First-principles data

* chalcopyrite cadmium germanium arsenide [I-42d, No. 122]: r2SCAN+D4 cell volume (Z = 4) 399.5 Å³
* Mg<sub>4</sub>SiGeSe<sub>8</sub> [F-43m, No. 216]: PET-MAD-S 1.6 (machine-learned potential) cell volume V 1265 Å³, number of atoms in the cell 56, volume per atom 22.58 Å³
* indium(I) bromide (InBr) [P4mm, No. 99]: DFT-r2SCAN conventional cell volume 64.34 Å³, number of atoms in the cell 2, volume per atom 32.17 Å³
* Y<sub>2</sub>ScInN<sub>4</sub> [I4/mmm, No. 139]: DFT-PBE unit cell volume (16 atoms) 218.0 Å³
* Ba<sub>2</sub>Se<sub>3</sub> [Cmc2<sub>1</sub>, No. 36]: SevenNet-l3i5 (machine-learned potential) volume of the conventional unit cell (Z = 4) 676.1 Å³
* ScOBr [Pmmn]: r2SCAN+D3(BJ)-ATM unit-cell volume 122.0 Å³, number of formula units Z 2
* Cr<sub>4</sub>MnVO<sub>8</sub> [F-43m, No. 216]: PET-OMat-S (machine-learned potential) (remark: not the ground state) cell volume V (Z = 4) 634.3 Å³, volume per atom 11.33 Å³
* HfTi<sub>2</sub>Ni<sub>3</sub>PdAs<sub>4</sub> [Pm, No. 6]: DFT-r2SCAN unit cell volume 170.4 Å³, number of atoms in the cell 11
* Zr2CN [P4/nmm]: DFT-r2SCAN unit-cell volume 100.6 Å³, number of atoms in the cell 8
* LiInSe2 [I41/amd]: MS-B86bl unit cell volume 361.2 Å³, number of formula units Z 4, volume per atom 22.57 Å³
* Ba<sub>2</sub>ZrTiO<sub>6</sub> [P4/mmm, No. 123]: DFT-PBE volume of the unit cell 140.6 Å³, number of formula units Z 1, volume per atom 14.06 Å³
* lithium thiogallate (LiGaS<sub>2</sub>) [I-42d, No. 122]: DFT-HSE06 volume of the unit cell 320.5 Å³, number of atoms in the cell 16
* MgTi<sub>16</sub>Fe<sub>15</sub> [Fm-3m, No. 225]: DFT-r2SCAN cell volume 1655 Å³, number of atoms in the cell 128, volume per atom 12.93 Å³
* Sc<sub>3</sub>Ag<sub>2</sub>Si<sub>4</sub> [C2/m, No. 12]: DFT-PBEsol unit cell volume 307.7 Å³, number of atoms in the cell 18
* PdO<sub>2</sub>F<sub>2</sub> [P-1, No. 2]: vdW-DF-cx cell volume V 131.1 Å³, number of formula units Z 2, volume per atom 13.11 Å³
* HfTa<sub>4</sub>N<sub>3</sub> [R-3m, No. 166]: DFT-PBE unit cell volume (hexagonal axes, 24 atoms) 314.6 Å³, volume per atom 13.11 Å³